Simulation summary

tetragonal La4Ag3Si [P4/mmm]; r2SCAN meta-GGA; ρλ product along the least favorable axis 34.2 ×10⁻¹⁶ Ω m²; current spin polarisation P -12 %
orthorhombic TiNb3Ga2 [Cmmm]; r2SCAN meta-GGA; ρλ product along the least favorable axis 18.3 ×10⁻¹⁶ Ω m²
tetragonal LaMg6Ge2 [P4/mmm]; r2SCAN meta-GGA; ρλ product along the least favorable axis 26.0 ×10⁻¹⁶ Ω m²
hexagonal CeMgAg [P-62m]; r2SCAN meta-GGA; ρλ product along the least favorable axis 30.7 ×10⁻¹⁶ Ω m²; current spin polarisation P -23 %
hexagonal Ta2V2AuC3 [P6_3/mmc]; r2SCAN meta-GGA; ρλ product along the least favorable axis 31.4 ×10⁻¹⁶ Ω m²
hexagonal Sr2IrIn3 [P6_3/mmc]; r2SCAN meta-GGA; ρλ product along the least favorable axis 32.3 ×10⁻¹⁶ Ω m²
monoclinic Hf4Ti2In3N3 [C2/c]; r2SCAN meta-GGA; ρλ product along the least favorable axis 21.5 ×10⁻¹⁶ Ω m²
tetragonal LaRhAl5 [P4/mmm]; r2SCAN meta-GGA; ρλ product along the least favorable axis 34.3 ×10⁻¹⁶ Ω m²
orthorhombic MoCo2Ru [Pmm2]; r2SCAN meta-GGA; ρλ product along the least favorable axis 13.4 ×10⁻¹⁶ Ω m²
tetragonal V5CrRu2 [I4/mmm]; r2SCAN meta-GGA; ρλ product along the least favorable axis 17.1 ×10⁻¹⁶ Ω m²; current spin polarisation P -32 %
tetragonal Sc2MgTiN [P4/mmm]; r2SCAN meta-GGA; ρλ product along the least favorable axis 19.1 ×10⁻¹⁶ Ω m²
tetragonal Pd8Sn2As [P4/mmm]; r2SCAN meta-GGA; ρλ product along the least favorable axis 22.2 ×10⁻¹⁶ Ω m²
orthorhombic V2Mo5Cr [Pbam]; r2SCAN meta-GGA; ρλ product along the least favorable axis 13.5 ×10⁻¹⁶ Ω m²
monoclinic Ni2Pd3Cu4 [C2/m]; r2SCAN meta-GGA; ρλ product along the least favorable axis 16.7 ×10⁻¹⁶ Ω m²
La2CuNiO6 [R-3]; r2SCAN+U; ρλ product along the least favorable axis 32.0 ×10⁻¹⁶ Ω m²; current spin polarisation P -100 %
orthorhombic Zr5Pt [Cmmm]; r2SCAN meta-GGA; ρλ product along the least favorable axis 23.2 ×10⁻¹⁶ Ω m²
orthorhombic Ba3Sn5 [Fdd2]; r2SCAN meta-GGA; ρλ product along the least favorable axis 283 ×10⁻¹⁶ Ω m²
PdCr2Ta4Se12 [C2/m]; r2SCAN+rVV10; ρλ product along the least favorable axis 295 ×10⁻¹⁶ Ω m²; current spin polarisation P -36 %
orthorhombic TmAuAl [Pnma]; r2SCAN meta-GGA; ρλ product along the least favorable axis 29.3 ×10⁻¹⁶ Ω m²
monoclinic Ca2ZnGa6 [C2/m]; r2SCAN meta-GGA; ρλ product along the least favorable axis 19.0 ×10⁻¹⁶ Ω m²
orthorhombic Cu5AlSi2 [Pbam]; r2SCAN meta-GGA; ρλ product along the least favorable axis 11.0 ×10⁻¹⁶ Ω m²
orthorhombic Y2Ag2Si3 [Cmcm]; r2SCAN meta-GGA; ρλ product along the least favorable axis 59.6 ×10⁻¹⁶ Ω m²
tetragonal Mo3NiRh4 [I4/mmm]; r2SCAN meta-GGA; ρλ product along the least favorable axis 20.9 ×10⁻¹⁶ Ω m²
monoclinic Hf2S3 [Cc]; r2SCAN meta-GGA; ρλ product along the least favorable axis 127 ×10⁻¹⁶ Ω m²